DFT-r2SCAN gives O substituting for N in La6In2N in Fm-3m (1 in 4) a lattice constant a of 10.29 Å, an average distance from the dopant site to its 6 nearest neighbors of 2.531 Å and a relative change in volume per atom of -0.230 %.
r2SCAN+rVV10 predicts that a substitutional arsenic impurity at the selenium site (site 3 of 4) in ReTa3Se8 in Imm2, no. 44 (doped with 12.5% arsenic) has a lattice constant a of 3.386 Å, a cell parameter along the b axis of 25.64 Å, a unit-cell edge length c of 5.910 Å, an average distance from the dopant site to its 3 nearest neighbors of 2.559 Å and a relative change in volume per atom of -0.850 %.
DFT-r2SCAN predicts that a substitutional bromine impurity at the polonium site in Al2HgPo4 in I-4, no. 82 (1-in-20 replacement) has a lattice constant a of 6.473 Å, a unit-cell edge length c of 12.10 Å, an average distance from the dopant site to its 3 nearest neighbors of 2.906 Å and a relative change in volume per atom of 0.913 %.
In experiments on ZnS (F-43m), a = 5.41 Å (cubic, 300 K). revPBE predicts that zinc blende ZnS in F-43m, no. 216 has a lattice constant a of 5.493 Å.
Experiment gives Mn4Be3Si3O12S (P-43n) a = 8.25 Å (helvine). DFT-HSE06 gives Mn4Be3Si3O12S in P-43n, no. 218 a lattice constant a of 8.283 Å.
Experiment gives S (R-3) a = 10.9, c = 4.27 Å (rhombohedral). PBE+D3 gives rhombohedral S in R-3 a lattice constant a of 10.572 Å and a unit-cell edge length c of 4.178 Å.
DFT-r2SCAN predicts that Ru substituting for Te in TeO3 in R-3c (1 in 8) has a lattice constant a of 4.926 Å, a unit-cell edge length c of 13.06 Å, an average distance from the dopant site to its 6 nearest neighbors of 1.905 Å and a relative change in volume per atom of -0.449 %.
DFT-r2SCAN gives MnCuYGe2 in I-4m2, no. 119 (-1.5% uniaxial strain parallel to [110]) a lattice constant a of 4.030 Å, a unit-cell edge length c of 10.67 Å, a theoretical density of 6.761 g cm⁻³, a ⟨dNN⟩ of 2.590 Å, a minimum distance from Y to its nearest neighbors of 3.085 Å and a largest Y–ligand distance in the first coordination shell of 3.343 Å.